First-principles data

Compound & Theory & Interface energy [J/m²] \\
\hline
HfNi$_{2}$Si$_{2}$/CdZnTe$_{2}$(001) & DFT (r2SCAN) & 1.28 \\
ScAg4 on Ge(001) & DFT (r2SCAN) & 0.40 \\
Ta on AlGaSb2(110) & DFT (r2SCAN) & 0.843 \\
IrO$_{2}$/InAlAs$_{2}$(001) & DFT (r2SCAN) & -3.75 \\
PtSi on BP(110) & DFT (r2SCAN) & 1.48 \\
MgB2 on BeTe(001) & DFT (r2SCAN) & 0.25 \\
Nb$_{3}$Au$_{2}$/CdTe(001) & DFT (r2SCAN) & 0.97 \\
NiSi/Si(110), with P segregation & DFT (r2SCAN) & 1.12 \\
Ru/BeTe(001) & DFT (r2SCAN) & 1.72 \\
TaSi2 on AlSb(001) & DFT (r2SCAN) & 1.80 \\
LaIr$_{2}$/Ge(110) & DFT (r2SCAN) & 0.02 \\
MoNi$_{4}$/ZnO(000-1) & DFT (r2SCAN) & 2.15 \\
PtSi/In$_{2}$AsP(110) & DFT (r2SCAN) & 0.695 \\
RhSb/Ge(100) & DFT (r2SCAN) & 0.58 \\
Mo$_{3}$S$_{4}$/InAs(100) & DFT (r2SCAN) & 0.50 \\
Ir on Ge(001) & DFT (r2SCAN) & 0.181 \\